DFT results

crystal, space group, case, method, result, expt.
tetragonal PdRh4Sb3Sr2, #115, -, r2SCAN meta-GGA, "Drude plasma frequency 2.94 eV; square root of the mean-square Fermi velocity 2.98 ×10⁵ m/s; ρλ 18.1 ×10⁻¹⁶ Ω m²; ω_p,min 2.38 eV; highest plasma frequency ω_p in any direction 3.19 eV; figure of merit ρλ along the optimal transport axis 15.4 ×10⁻¹⁶ Ω m²", -
YSc3C2S2, P3m1, -, r2SCAN meta-GGA, ratio of bulk to shear moduli (K/G) 1.41; speed of sound (longitudinal) 7.88 km/s; speed of sound (transverse waves) 4.76 km/s; v_m 5.26 km/s; Debye temperature (Θ_D) 617 K; theoretical minimum κ_L 1.5 W/mK, -
cubic BaF2, -, -, HSE06 hybrid DFT, ε_∞ 2.20; refr. index 1.48; refractive index anisotropy (Δn) 0.000; reflectance R (hν < E_g) 0.038; α_e 4.06 Å³ per formula unit, "electronic permittivity = 2.1, refractive index = 1.46 (infrared window material)"
monoclinic Co2Si2U, #12, -, r2SCAN meta-GGA, max. atomic moment 1.74 μ_B; μ_0M_s 0.00 T; absolute DOS spin polarization at E_F 0.00 %, -
tetragonal Bi3Cd4Rb(103) surface, #123, -, r2SCAN meta-GGA, specific surface energy 0.25 J/m^2, -
monoclinic HfTe8Ti4, #5, -, HSE06 hybrid DFT, calculated energy band gap 0.00 eV, -
tetragonal CaCu6Sn2, #123, Mössbauer signal from 119Sn nuclei, r2SCAN meta-GGA, Sn Mössbauer isomer shift with respect to CaSnO3 or SnO2 1.78 mm/s; Sn Mössbauer ΔE_Q -0.81 mm/s; V_zz at the Sn nucleus 9.75 ×10²¹ V/m²; asymmetry parameter of the electric field gradient at Sn 0.00, -
tetragonal Ba2IrRhSi2, #115, -, r²SCAN+rVV10, asymmetry parameter of the electric field gradient at Ba 0.07; V_zz at the Rh nucleus 2.15 ×10²¹ V/m²; asymmetry parameter of the electric field gradient at Rh 0.00; V_zz at the Si nucleus 0.52 ×10²¹ V/m², -
trigonal CoH8Mg2Sr, #164, -, r2SCAN meta-GGA, calculated energy band gap 0.00 eV, -
rhombohedral CoRu3Sc2, #166, -, r2SCAN meta-GGA, V/N 15.6 A^3/atom, -
orthorhombic MgTe, #59, -, r²SCAN+rVV10, isochoric specific heat capacity (298 K) 0.309 J/(g K), -
orthorhombic InKO6Te2, #62, -, r2SCAN meta-GGA, effective mass of electrons 2.00 m_e, -
orthorhombic Rh2TaZr, #38, -, r2SCAN meta-GGA, V/N 17.0 A^3/atom, -
monoclinic AgGa2Y2, #12, -, r2SCAN meta-GGA, absorptive part of the interband relative permittivity at 3 eV 8.9; absorptive part of the interband relative permittivity at 5 eV 9.1, -
monoclinic AgO8S2Y, #11, -, r2SCAN meta-GGA, elastic tensor component C11 81.3 GPa; elastic tensor component C12 33.4 GPa; elastic tensor component C13 25.6 GPa; elastic tensor component C22 151 GPa; elastic tensor component C23 48.5 GPa; elastic tensor component C33 47.0 GPa, -
monoclinic KRbS4Sb2, #5, -, TASK, hole conductivity effective mass (directional harmonic mean) 1.435 m_e, -
Sc3PbB, Pm-3m, -, r2SCAN meta-GGA, electronic DOS at the Fermi energy 0.22 per eV per atom, -
trigonal Se2SnTe2Zr, #164, -, r²SCAN+D3(BJ), a-axis length 3.934 Å; lattice parameter c 13.07 Å; density ρ 5.907 g/cm³; avg. NN distance r_NN 2.815 Å; shortest bond length from Sn to its first coordination sphere 2.906 Å; maximum first-shell bond length around tin 2.906 Å, -
monoclinic BCuS2, #4, -, r2SCAN meta-GGA, bulk elastic modulus 120 GPa, -
monoclinic Sb2Se3, #12, -, r²SCAN+rVV10 and r²SCAN, Fröhlich polaron constant α of conduction electrons 0.473; e⁻ polaron binding energy 8.6 meV; electron-polaron mass m_pol 0.18 m_e; effective longitudinal optical phonon frequency 18 meV, -
hexagonal AgAl3Sn2Y3, #189, -, r2SCAN meta-GGA, ρλ along the worst axis 30.8 ×10⁻¹⁶ Ω m², -
MgZnMo2N4, P-3m1, -, HSE06 hybrid DFT, calculated energy band gap 1.39 eV, -
monoclinic Cu2S3SeV, #8, -, rev-vdW-DF2, DOS near E_F (about ±0.2 eV) 0.697 states/eV per atom, -
Fr2MnH5, I4mm, -, r2SCAN meta-GGA, effective mass of electrons 1.90 m_e, -